When MgHf$_3$N$_4$ [Pm-3m] (strained +3.6% in shear between [001] and [110]) is calculated with GAM, the lowest optical phonon at the zone centre (negative if imaginary) is 139.0 cm⁻¹.
We ran PET-MAD-S 1.6 (machine-learned potential) on delafossite PdCoO$_2$ (biaxially strained by +2.4% in the (0001) plane) and found that its lowest optical phonon at the zone centre (negative if imaginary) is 153.1 cm⁻¹.